La-Cu-Au compound La2CuAu in #11 | r²SCAN | reflectance trough wavelength 410 nm | reflectance at the local minimum of the reflection spectrum 36 %
Ca2Ir2ZnIn3 in Cm | r²SCAN | reflectance trough wavelength 440 nm | reflectance at the local minimum of the reflection spectrum 46 %
Nb-In-Bi compound Nb3InBi5 in #191 | r2SCAN+rVV10 | reflectance trough wavelength 630 nm | reflectance at the local minimum of the reflection spectrum 48 %
La2Pd4AuP3 in P-4m2 | r²SCAN | reflectance trough wavelength 610 nm | reflectance at the local minimum of the reflection spectrum 41 %